Calculated properties

At the DFT-PBEsol level, Ca2VO4 (I4/mmm) (on the lattice of Sr2VO4) shows a lowest zone-center optical phonon frequency (negative if imaginary) of 61.35 cm-1.

At the DFT (LDA) level, Ga2TeS (P63mc) shows a lowest zone-center optical phonon frequency (negative if imaginary) of 18.96 cm-1.

According to HSE06+D3, γ-InSe (R3m) has a lowest zone-center optical phonon frequency (negative if imaginary) of 39.64 cm-1.

At the hybrid DFT (HSE06) level, NbRuIrCo (Pmmm) (at 6 GPa) shows a lowest zone-center optical phonon frequency (negative if imaginary) of 158.8 cm-1.

At the DFT-PBEsol level, rhombohedral MgSnSe3 (R-3, rhombohedral) shows a lowest zone-center optical phonon frequency (negative if imaginary) of 59.40 cm-1.

At the DFT (r2SCAN) level, tetragonal Cs2PbCl4Br2 (I4/mmm, tetragonal) shows a lowest zone-center optical phonon frequency (negative if imaginary) of 32.85 cm-1.

At the hybrid DFT (HSE06) level, rhombohedral MgLa2GeO6 (R-3, rhombohedral) (at 15 GPa) shows a lowest zone-center optical phonon frequency (negative if imaginary) of 43.37 cm-1.

At the PET-OMat-S (machine-learned potential) level, tetragonal Pt5GaP (P4/mmm, tetragonal) shows a lowest zone-center optical phonon frequency (negative if imaginary) of 52.19 cm-1.

According to DFT (r2SCAN), CdHgSSe (R3m) has a lowest zone-center optical phonon frequency (negative if imaginary) of 19.96 cm-1.

According to SevenNet-l3i5 (machine-learned potential), tetragonal Ti2Si (I4/mcm, tetragonal) has a lowest zone-center optical phonon frequency (negative if imaginary) of 135.1 cm-1.

According to PET-OMat-S (machine-learned potential), monoclinic Pd5Sn (C2/m, monoclinic) has a lowest zone-center optical phonon frequency (negative if imaginary) of 73.35 cm-1.

At the DFT-PBEsol level, tetragonal Ba4BiTe2Br (I4/mmm, tetragonal) shows a lowest zone-center optical phonon frequency (negative if imaginary) of 38.57 cm-1.

According to DFT-PBEsol, rhombohedral ordered In0.75Al0.25P0.75As0.25 (R3m, rhombohedral) has a lowest zone-center optical phonon frequency (negative if imaginary) of 58.55 cm-1.

At the PET-OMat-S (machine-learned potential) level, rhombohedral Zr2Ir3Cd2 (R-3m, rhombohedral) (+2.4% uniaxial strain along [1-100]) shows a lowest zone-center optical phonon frequency (negative if imaginary) of 61.80 cm-1.

According to PET-MAD-S 1.6 (machine-learned potential), hexagonal Co3Si (P6_3/mmc, hexagonal) (+2.4% uniaxial strain along [0001], other dimensions held) has a lowest zone-center optical phonon frequency (negative if imaginary) of 71.78 cm-1.

At the LC-ωPBE level, LiNbPtHg (F-43m) shows a lowest zone-center optical phonon frequency (negative if imaginary) of 160.2 cm-1.